crystal, symmetry, case, method, result
La6Sb2PSe3, C2/m, -, r2SCAN+rVV10, reflectance at 450 nm 29 %; reflectance at 550 nm 28 %; reflectance at 633 nm 24 %; reflectance at 650 nm 23 %
CsRbBr₂F₂(100) surface, I4mm, 10.4 Å film, r2SCAN+D3(BJ), surface formation energy 0.35 J/m²
BaLa₂IrO₆(O₂), P2/m, -, DFT-r2SCAN, conduction-band density-of-states effective mass 14 mₑ; NC (300 K) 1.4e+21 cm^-3; gap to the next-higher conduction band in the same spin channel 0.00 eV; hole effective mass 3.6 mₑ; mdh* 5.9 mₑ; hole effective density of states (Nv) at 300 K 3.6e+20 cm^-3
CuPt-ordered Ga₂AsP, R3m, "P on the Ga site (PGa), site 3a at 0 0 0", r2SCAN with HSE06 band edges, "zero-phonon line for electron capture in charge state +2 1.00 eV; relaxation energy E_rel (electron capture, initial charge +2) 0.28 eV; mean energy of the phonons coupled to electron capture by a center of charge +2 26 meV; lower bound to the Huang-Rhys S factor for electron capture at a centre in charge state +2 10.7; configuration-coordinate crossing-point barrier for electron capture by the +2 charge state 0.48 eV; PL band maximum ħω_max for radiative capture of a CBM electron in charge state +2 0.73 eV"
Fe₂PSe₃, Pm, -, DFT-r2SCAN, Fe 3d contribution to N(EF) in states per eV per Fe atom 0.13; P 3p contribution to N(EF) in states per eV per P atom 0.041; Se 4p contribution to N(EF) in states per eV per Se atom 0.059
Cs₆InAs₃, P2₁/m, at 300 K, r2SCAN+rVV10, cubic force at classical thermal amplitudes (% of harmonic) 26; percent of heat-carrying phonon scattering due to four-phonon processes 15; percentage of κ_lat carried by phonon coherences 34
Li₂Pb₉(P₄O₁₃)₂(P₂O₇)₂, P-1, -, DFT-r2SCAN, conduction-band density-of-states effective mass 1.2 mₑ; NC (300 K) 3.3e+19 cm^-3; energy difference between the first and second conduction bands 0.23 eV; hole effective mass 16 mₑ; mdh* 7.8 mₑ; hole effective density of states (Nv) at 300 K 5.5e+20 cm^-3
Zr3Pd3Al2, P63/mcm, -, DFT-r2SCAN, color coordinate L* 80; a* coordinate in CIELAB color space 0.00; CIELAB b* 3; C* 3
CaTaNbO₆, P-31c, -, DFT-r2SCAN, average Bader volume of Ca 12.4 Å^3; average Bader volume of Ta 9.0 Å^3; average Bader volume of Nb 8.9 Å^3; average Bader volume of O 14.9 Å^3
CaNiCN(100) surface, P4/nmm, 5.1 Å film, DFT-r2SCAN, ⟨dNN⟩ 1.758 Å; slab thickness between the outermost nuclei 3.495 Å; minimum distance between any two atoms 1.256 Å
Na₂CaMnF₆, R3, -, r2SCAN+U, conduction-band density-of-states effective mass 0.36 mₑ; NC (300 K) 5.5e+18 cm^-3; gap to the next-higher conduction band in the same spin channel 3.20 eV; E_CBM(opposite spin) − E_CBM 0.38 eV; hole effective mass 27 mₑ; mdh* 23 mₑ
Sr₂GaSnAs, P2₁/m, Mössbauer signal from 119Sn nuclei, r2SCAN+rVV10, tin isomer shift referenced to SnO₂ or CaSnO₃ 1.98 mm/s; ΔEQ(Sn) 0.63 mm/s; Vzz(Sn) -6.73 ×10²¹ V/m²; η of the EFG at Sn 0.91
Fr₂RbGdCl₆, Fm-3m, -, r2SCAN+rVV10 shifted to the HSE06 gap, n(0) 1.61; electronic dielectric constant 2.60; 589 nm refractive index 1.63; Abbe number (νd) 51; threshold energy for direct absorption of 1 per micrometer 6.24 eV; calculated energy difference ΔE (absorption onset minus band gap) 0.07 eV
Zr₇As₄, C2/m, -, DFT-PBEsol, ρ(300 K) 120.0 uOhm cm
CrSnIrO6, P42nm, -, r2SCAN+U, bulk modulus K 229 GPa
SrTiV₂O₈, P-3m1, -, r2SCAN + spin-orbit coupling, spin-splitting energy ΔE (VB) 0.00 meV; valence-band linear Rashba/Dresselhaus spin-splitting coefficient 0.00 eV Å; spin splitting of the conduction band 0.00 meV; spin-splitting coefficient α for conduction electrons 0.00 eV Å
B-Ta2O5, C2/c, Sb on Ta's site, r2SCAN with HSE06 band edges, luminescence band width at 300 K for capture of a hole by the defect with charge -2 0.67 eV
Cu₂P₃O₉, C2/m, -, r2SCAN+U, plasma energy ħω_p 0.32 eV; rms electron group velocity at EF 0.43 ×10⁵ m/s; ρ0 × λ 235 ×10⁻¹⁶ Ω m²; minimum plasma frequency 0.12 eV; plasma frequency along the direction where it is highest 0.39 eV; ρ0λ along the best axis 162 ×10⁻¹⁶ Ω m²
La2GaAl2Ge, P-6m2, -0.5% biaxial strain in the (0001) plane, DFT-PBEsol, volume 23.1 A^3/atom
Eu₅Ru₂O₁₂, C2/m, at 300 K, DFT-r2SCAN, cubic force at classical thermal amplitudes (% of harmonic) 16; percent of heat-carrying phonon scattering due to four-phonon processes 3; percentage of κ_lat carried by phonon coherences 4
copper(II) phosphate (Cu₃(PO₄)₂), P2₁/c, -, r2SCAN+U, Néel temperature 9.8 K; mean-field estimate of the ordering temperature 25 K; paramagnetic Curie temperature θp -21 K
Hf3CrAl3Ge2, P-62m, -, DFT-r2SCAN, shortest Cr–Al bond length 2.55 Å; shortest Al–Ge bond length 2.59 Å; shortest Hf–Cr bond length 2.77 Å
KNaAg₂C₄N₄, P2/m, at 4 GPa, PET-OMat-S (machine-learned potential), frequency of the lowest Γ-point optical mode (negative values denote imaginary frequencies) 26.57 cm^-1
Sc₂At₃, C2/m, -, r2SCAN+rVV10, number of 3d electrons per scandium atom in filled states 1.8; centre of gravity of the occupied Sc 3d states with respect to the top of the valence band -1.58 eV; number of 6p electrons per astatine atom in filled states 5.3; centre of gravity of the occupied At 6p states with respect to the top of the valence band -3.48 eV